Q: What does DFT (r2SCAN) give for the neutral O vacancy in cubic pyrochlore Sc₂Ge₂O₇?
A: The net moment change per monovacancy (ΔM_vac) is 0.00 Bohr magnetons.

Task: estimate the DFT (r2SCAN) result for the neutral S vacancy in Na₂Ba₇Si₂S₇ [#157].
Answer: net moment change per monovacancy (ΔM_vac) 0.02 Bohr magnetons

Task: estimate the DFT (r2SCAN) result for a neutral Te vacancy in Cu2CdSiTeSe3 [Cm].
Answer: net moment change per monovacancy (ΔM_vac) 0.00 Bohr magnetons

Task: estimate the DFT (r2SCAN) result for the neutral Mo vacancy in MoAlGe [#153].
Answer: net moment change per monovacancy (ΔM_vac) 0.00 Bohr magnetons

Task: estimate the DFT (r2SCAN) result for the neutral Ga vacancy in WMo₂GaB₃ [#63].
Answer: net moment change per monovacancy (ΔM_vac) 0.00 Bohr magnetons

Q: What does r2SCAN+U give for the neutral O vacancy in Pt₂CrTaO₈ [#71]?
A: The net moment change per monovacancy (ΔM_vac) is 0.00 Bohr magnetons.

Q: What does DFT (r2SCAN) give for a neutral Ag vacancy in RbAgCuVTe4 [Ama2]?
A: The net moment change per monovacancy (ΔM_vac) is 0.00 Bohr magnetons.

Q: What does r2SCAN+rVV10 give for a neutral Te vacancy in Sb3AsTe6 [P21/m]?
A: The net moment change per monovacancy (ΔM_vac) is 0.00 Bohr magnetons.